First-principles data

Crystal & Space group & System & Theory & Remark & Result \\
\hline
Mg3Zn3HfO8 & C2/m & - & r2SCAN & - & CBM effective mass 0.29 m0 \\
P4/mcc NbTe₄ (100)/Immm Na₂PtO₂ (010) junction & - & - & r2SCAN+rVV10 & this method failed a lab check: work of separation & ideal work of separation (W_sep) 0.670 J/m^2 \\
Ta₂TiZrN₄ & Pmm2, no. 25 & +2% equibiaxial strain in (001) & PBEsol & - & volume 11 A^3/atom \\
CeRa₂O₄ & Pbam, no. 55 & - & r2SCAN shifted to the HSE06 gap & - & direct absorption onset at α = 1 μm⁻¹ 4.17 eV; calculated optical absorption onset relative to Eg 0.24 eV; direct absorption onset at α = 10 μm⁻¹ 4.52 eV; optical absorption coefficient for vertical transitions at a wavelength of 589 nm 0.00 per μm; ideal PCE at 0.5 μm absorber thickness (direct transitions only) 0.0 % \\
CoRh5 & P4/mmm & - & r2SCAN + spin-orbit coupling & - & orbital moment of Co for c-axis magnetisation 0.089 Bohr magnetons; Co orbital magnetic moment (spin quantization axis along a) 0.080 Bohr magnetons \\
BaPt5Ge3 & Cmcm & - & r2SCAN & - & lightness (L*) 76; CIE 1976 a* coordinate 0.00; b* coordinate in CIELAB colour space 3; C* 3 \\
CdBeO₂ & I4̄2d, no. 122 & at 3 GPa & r2SCAN & - & min. optical phonon freq. at Γ (imag. as negative) 125.3 cm⁻¹; direction-averaged lattice contribution to the thermal conductivity at 300 K 8.950 W/m·K; in-plane (⊥ c) lattice thermal conductivity at 300 K 9.237 W/m·K; c-axis lattice thermal conductivity at 300 K 8.377 W/m·K; direction-averaged lattice contribution to the thermal conductivity at 300 K with every element isotopically pure 9.169 W/m·K \\
NiMg₃₀SrO₃₂ & P4/mmm, no. 123 & - & HSE06 & - & maximum absolute site-projected moment within Ni spheres 1.71 Bohr magnetons \\